{"formula": "In2Mg6Zn", "sg": "P-62m, hexagonal", "xc": "r²SCAN", "worst-axis resistivity scaling figure of merit ρ0 × λ [×10⁻¹⁶ Ω m²]": 15.4}
{"formula": "BaGaThN3", "sg": "P21/m", "xc": "r²SCAN", "me* [m₀]": 0.36}
{"formula": "BiFO6Ta2", "sg": "Imma, orthorhombic", "case": "hole carriers", "xc": "r²SCAN+SOC", "Seebeck coefficient S at T = 300 K and doping concentration 1e+18 cm⁻³ [uV/K]": 764, "Seebeck coefficient S at T = 300 K and doping concentration 1e+19 cm⁻³ [uV/K]": 566, "Seebeck coefficient S at T = 300 K and doping concentration 1e+20 cm⁻³ [uV/K]": 369, "Seebeck coefficient S at T = 300 K and doping concentration 1e+21 cm⁻³ [uV/K]": 177}
{"formula": "Cu8SnS8", "sg": "P-4m2", "xc": "HSE06", "computed bandgap [eV]": 0.0}
{"formula": "CrF4Mn", "sg": "P2_1/c, monoclinic", "xc": "r²SCAN+U", "abs(CQ) for Cr [MHz]": 17.2, "frequency of the uppermost Cr NQR line [MHz]": 8.58}
{"formula": "BaCu2Mg(11-20) slab", "sg": "R-3m, rhombohedral", "case": "6.8-Å-thick slab", "xc": "r²SCAN", "WF [eV]": 2.9}
{"formula": "GeHf4Pt", "sg": "P4/mcc, tetragonal", "xc": "r²SCAN", "EFG tensor eigenvalue Vzz for Ge [×10²¹ V/m²]": 13.1, "asymmetry parameter η of the Ge EFG tensor": 0.00}
{"formula": "molybdenum monophosphide", "sg": "Pnma, orthorhombic", "xc": "r²SCAN", "imaginary part of the interband dielectric function at 0.5 eV": 44, "imaginary part of the interband dielectric function at 0.75 eV": 38, "imaginary part of the interband dielectric function at 1 eV": 28, "imaginary part of the interband dielectric function at 1.25 eV": 29, "imaginary part of the interband dielectric function at 1.5 eV": 33, "imaginary part of the interband dielectric function at 2 eV": 22}
{"formula": "ordered Mg0.5Zn0.5S", "sg": "P-4m2, tetragonal", "case": "(001) in-plane biaxial strain of +1.5%", "xc": "SevenNet-l3i5 (machine-learned potential)", "remark": "without LO-TO splitting", "top zone-centre optical mode [1/cm]": 337}
{"formula": "Ag5Ti2", "sg": "I4/mmm, tetragonal", "xc": "PBEsol", "cell volume per atom [Å³/atom]": 17}
{"formula": "CdO7Si2Ti", "sg": "C2, monoclinic", "case": "same cell size and shape as CdZrSi2O7", "xc": "r²SCAN", "onset of the high-absorption region (α ≥ 10/μm) [eV]": 3.241, "reflectivity at 589 nm [%]": 12.64, "index of refraction at 589 nm": 2.104, "extinction coefficient k at 589 nm": 0.000, "index of refraction at 193 nm": 1.790, "extinction coefficient k at 193 nm": 0.755}
{"formula": "Li2EuGeS4", "sg": "I-42m", "xc": "r²SCAN", "largest sphere-integrated spin magnetisation [μ_B]": 6.87}
{"formula": "Sr2GdO4", "sg": "Pbam", "xc": "r²SCAN", "Sr 4d PDOS at EF (states/eV/Sr atom)": 0.028, "Gd 5d PDOS at EF (states/eV/Gd atom)": 0.010, "Gd 4f PDOS at EF (states/eV/Gd atom)": 0.19, "O 2p PDOS at EF (states/eV/O atom)": 0.45}
{"formula": "AuInNi2", "sg": "P4/mmm, tetragonal", "xc": "optB88-vdW", "lowest zone-centre optic mode frequency (negative when imaginary) [1/cm]": 88.67}
{"formula": "B5Rh3W2", "sg": "Imm2, orthorhombic", "xc": "r²SCAN", "density of states at the Fermi energy [per eV per atom]": 0.36}
{"formula": "MoS6Sr3", "sg": "C2/m, monoclinic", "xc": "HSE06", "cell volume per atom [Å³/atom]": 25}
{"formula": "Cu2MgSe3SiTe", "sg": "Cm, monoclinic", "xc": "r²SCAN", "stiffness coefficient c46 [GPa]": -0.7}
{"formula": "F6FeGaK", "sg": "C2/c, monoclinic", "xc": "HSE06", "computed bandgap [eV]": 3.7}
{"formula": "CoSbSe", "sg": "Pmn2_1, orthorhombic", "xc": "r²SCAN", "imaginary part of the interband dielectric function at 0.5 eV": 0.08, "imaginary part of the interband dielectric function at 0.75 eV": 1.2, "imaginary part of the interband dielectric function at 1 eV": 3.3, "imaginary part of the interband dielectric function at 1.25 eV": 7.8, "imaginary part of the interband dielectric function at 1.5 eV": 17, "imaginary part of the interband dielectric function at 2 eV": 23}
{"formula": "Al2S5SeZn3", "sg": "R3, rhombohedral", "xc": "r²SCAN", "√⟨u_c²⟩ of Zn at 298 K [Å]": 0.109, "rms displacement of Zn perpendicular to c at 298 K [Å]": 0.108, "√⟨u_c²⟩ of Al at 298 K [Å]": 0.093, "rms displacement of Al perpendicular to c at 298 K [Å]": 0.097, "√⟨u_c²⟩ of Se at 298 K [Å]": 0.107, "rms displacement of Se perpendicular to c at 298 K [Å]": 0.098}
{"formula": "plutonium tetraboride", "sg": "P4/mbm, tetragonal", "xc": "r²SCAN", "modulus of rigidity [GPa]": 170, "Young's modulus (Y) [GPa]": 387, "lateral contraction ratio ν": 0.14, "density [g cm⁻³]": 9.33, "bulk modulus −V(∂P/∂V) [GPa]": 179, "universal anisotropy factor AU": 0.12, "observed": "density 9.27 g/cm³ (tetragonal, theoretical density from lattice)"}
{"formula": "AgCuGeMgTe4", "sg": "I-4, tetragonal", "xc": "r²SCAN", "formation energy from the elements [eV/atom]": -0.3}
{"formula": "zircon-type hafnium(IV) silicate", "case": "Y incorporated on the Hf sublattice (Y_Hf)", "xc": "PBE0", "(-/0) acceptor level above the valence band [eV]": 0.68}
{"formula": "CrMnZn", "sg": "Imm2", "xc": "r²SCAN", "shortest Cr–Mn distance [Å]": 2.63, "shortest Mn–Zn distance [Å]": 2.68}